Computed values

PdAs2Se2 (R-3m, rhombohedral), spin-orbit: if heavy; r2SCAN with the coupling to phonons; r2SCAN electronic specific heat coefficient γ, including any spin-orbit correction: 7.16 mJ/(mol K²)
Y3NS (C2/m, monoclinic), spin-orbit: if heavy; r2SCAN with the coupling to phonons; r2SCAN electronic specific heat coefficient γ, including any spin-orbit correction: 6.02 mJ/(mol K²)
La2SnAs (Cmcm); Eliashberg theory (on r2SCAN's linear response, with PBEsol's spin-orbit correction); r2SCAN electronic specific heat coefficient γ, including any spin-orbit correction: 7.86 mJ/(mol K²); anisotropic Eliashberg Tc with the r2SCAN functional (incl. SOC correction, if any): 0.9 K; electron-phonon coupling strength: 0.49; superconducting critical temperature T_c from the isotropic Eliashberg equations: 0.6 K; London magnetic penetration depth of the defect-free crystal (r2SCAN plus any SOC correction): 113 nm; superconducting coherence length in the clean limit: 469 nm
Al2B (P-3m1, trigonal), spin-orbit: if heavy; r2SCAN with the coupling to phonons; r2SCAN electronic specific heat coefficient γ, including any spin-orbit correction: 2.60 mJ/(mol K²)
RuSc2Si2 (C2/m, monoclinic), spin-orbit: if heavy; r2SCAN with the coupling to phonons; r2SCAN electronic specific heat coefficient γ, including any spin-orbit correction: 10.32 mJ/(mol K²)
ZrHf2N2 (R-3m, rhombohedral); Eliashberg theory (on r2SCAN's linear response, with PBEsol's spin-orbit correction); r2SCAN electronic specific heat coefficient γ, including any spin-orbit correction: 4.06 mJ/(mol K²); anisotropic Eliashberg Tc with the r2SCAN functional (incl. SOC correction, if any): 0.1 K; electron-phonon coupling strength: 0.34; superconducting critical temperature T_c from the isotropic Eliashberg equations: 0.1 K; London magnetic penetration depth of the defect-free crystal (r2SCAN plus any SOC correction): 69 nm; intrinsic coherence length ξ_0 (r²SCAN, SOC-corrected where applicable): 4567 nm